| compound | space group | method | result |
|---|---|---|---|
| cesium sodium thallium fluoride Cs$_2$NaTlF$_6$ | Fm-3m | DFT-r2SCAN | unit-cell volume 726.4 Å³; number of formula units Z 4; volume per atom 18.16 Å³ |
| Ag4Sb4Se7S | R3m | PET-OMat-S (machine-learned potential) | unit-cell volume (hexagonal axes) 1146 Å³; number of formula units Z 3 |
| MgCdI4 | C2/m | PET-OMat-S+D3(BJ) (machine-learned potential) | unit-cell volume 416.4 Å³; number of formula units Z 2 |
| barium strontium beryllium arsenide BaSrBeAs$_2$ | Cmc2$_1$ | HSE12s+SOC | unit-cell volume 577.2 Å³; number of formula units Z 4 |
| GdOF | R-3m | r²SCANh | unit-cell volume (hexagonal axes) 248.0 Å³; number of atoms in the cell 18 |
| 1T-WS2 | P-3m1 | HSE06+D3(BJ) | unit-cell volume 49.77 Å³; number of formula units Z 1; volume per atom 16.59 Å³ |
| barium lutetium oxide Ba$_2$Lu$_2$O$_5$ | Ima2 | r²SCAN+D3(BJ)-ATM | unit-cell volume 635.8 Å³; number of atoms in the cell 36; volume per atom 17.66 Å³ |
| Nb$_4$CN$_3$ | Amm2 | DFT (LDA) | unit-cell volume 169.9 Å³; number of formula units Z 2 |
| Bi$_2$S$_2$Se | P2/m | RPBE+D3 | unit-cell volume (Z = 2) 277.3 Å³; volume per atom 27.73 Å³ |
| Sc2Ni5RhB4 | Cmmm | PET-OMat-S (machine-learned potential) | unit-cell volume (24 atoms) 260.4 Å³ |
| CaCuGeH | P-6m2 | DFT-PBE | unit-cell volume 59.88 Å³; number of formula units Z 1 |
| indium gallium antimonide InGaSb$_2$ | P-4m2 | DFT (LDA) | unit-cell volume 245.5 Å³; number of formula units Z 2; volume per atom 30.69 Å³ |
| Hf$_2$SnSiO$_8$ | P-1 | PET-OMat-S+D3(BJ) (machine-learned potential) | unit-cell volume 134.6 Å³; number of atoms in the cell 12 |
| yttrium scandium antimonide YScSb$_2$ | R-3m | PET-OMAD-S (machine-learned potential) | unit-cell volume (hexagonal axes) 317.5 Å³; number of atoms in the cell 12; volume per atom 26.46 Å³ |
| Hf$_{10}$C$_6$As$_5$ | P6$_3$/mmc | DFT-r2SCAN | unit-cell volume 642.6 Å³; number of formula units Z 2 |
| beryllium zinc selenide Be$_2$ZnSe$_3$ | Cc | DFT-PBEsol | unit-cell volume 446.2 Å³; number of atoms in the cell 24 |
| B2 ScCu | Pm-3m | PET-MAD-S 1.6 (machine-learned potential) | unit-cell volume (Z = 1) 34.11 Å³ |
| yttrium scandium aluminum nitride YScAl$_2$N$_4$ | P2/m | optB88-vdW | unit-cell volume (Z = 1) 86.31 Å³ |
| aluminium nitride | F-43m | r²SCAN+rVV10 | unit-cell volume 83.14 Å³; number of formula units Z 4 |
| Fe2VAl | Fm-3m | r²SCAN+rVV10 | unit-cell volume (Z = 4) 179.4 Å³; volume per atom 11.21 Å³ |
| Lu$_3$YTeSe$_5$ | Cm | optB86b-vdW | unit-cell volume 508.4 Å³; number of atoms in the cell 20 |
| bismuth sesquioxide | P-42$_1$c | DFT-r2SCAN | unit-cell volume (Z = 4) 348.8 Å³ |
| barium phosphide Ba$_3$P$_4$ | Fdd2 | r²SCAN+rVV10 | unit-cell volume 1669 Å³; number of atoms in the cell 56 |
| NaPbBi intermetallic | P-6m2 | r²SCAN+rVV10 | unit-cell volume (Z = 1) 89.61 Å³ |